DFT results

formula & system & functional & highest power factor over relaxation time (300 K) [×10¹⁰ W/(m K² s)] & highest power factor over relaxation time (600 K) [×10¹⁰ W/(m K² s)] & highest power factor over relaxation time (900 K) [×10¹⁰ W/(m K² s)] \\
\hline
hexagonal CdSe & positive charge carriers (holes) & HSE06 + spin-orbit coupling & 5.8 & 16 & 35 \\